Q: What does r2SCAN give for Hf2CuC in Cmcm?
A: The E_form is -0.60 eV/atom.

Task: estimate the r2SCAN+rVV10 result for Ba2Ni2Ir in R-3m.
Answer: intermediate principal plasma energy normalized to the largest 1, solar absorptance α_s (flat surface) 50 %, light transmittance τ_v of a layer of thickness 10 nm under daylight illumination 37 %, Q_LSP (−ε′/ε″) at 633 nm 0.00, 633 nm reflectivity 46 % and 633 nm reflectivity contrast between light polarizations 25 points